Calculated properties

Formula; Symmetry; Case; Functional; Remark; Result
tetragonal BaO2 (110) with an orthorhombic SrCaSi (100) overlayer; -; -; r2SCAN+rVV10; -; "work of separation 1.14 J/m²; shortest distance across 2.15 Å; interface dipole 0.65 eV"
RhLi4H6; R-3c; -; DFT-r2SCAN; -; "states at the Fermi level per eV per atom of its element (Rh 4d) 0.72; states at the Fermi level per eV per atom of its element (H 1s) 0.12"
Al3ZnIr2Ca2; Cm; -; DFT-r2SCAN; -; bulk modulus 59 GPa
TaPt6Ga; P4/mmm; -; DFT-PBEsol; -; density of states within about 0.4 eV of the Fermi level 0.321 states/eV per atom
GaAs (001)/PtCoO2 interface; -; -; r2SCAN with HSE06 band edges; this method failed its lab check; "electron barrier 1.26 eV; hole barrier -0.03 eV"
Sr4SbNTe; Cmcm; -; DFT-HSE06; -; "theoretical least direct gap 1.36 eV; theoretical band gap with spin-orbit coupling 1.10 eV; theoretical least direct gap with spin-orbit coupling 1.33 eV"
Ni2LaGeSb; P4/nmm; -; DFT-r2SCAN; -; "density 8.06 g/cm³; energy above competing phases 8 meV/atom; cohesive energy 4.69 eV/atom; states at Fermi level 0.45 per eV per atom"
AlPtTeO6; P42nm; -; DFT-r2SCAN; -; "field gradient Vzz (Al) -1.28 ×10²¹ V/m²; field gradient's asymmetry (Al) 0.20; quadrupole coupling size (Al) 4.54 MHz; highest NQR line (Al) 1.35 MHz; field gradient Vzz (Te) -5.09 ×10²¹ V/m²; field gradient's asymmetry (Te) 0.29"
SnGa3Ag2; C2/m; -; DFT-r2SCAN; -; mean distance from the Ga site to its 12 nearest neighbours 3.007 Å
layered perovskite strontium orthotitanate; -; negative charge carriers (e⁻); r2SCAN+SOC; -; "highest power factor over relaxation time (300 K) 9.3 ×10¹⁰ W/(m K² s); highest power factor over relaxation time (600 K) 18 ×10¹⁰ W/(m K² s); highest power factor over relaxation time (900 K) 26 ×10¹⁰ W/(m K² s)"
RhPd2Si; Fmmm; -; DFT-r2SCAN; -; "colour CIELAB (L*) 82; colour CIELAB (a*) -1; colour CIELAB (b*) 1; colour CIELAB (C*) 2"
SrLaPt2As2; P-3m1; -; DFT (LDA); doubtful: it includes the strain energy of another functional's geometry; energy of formation -1.15 eV per atom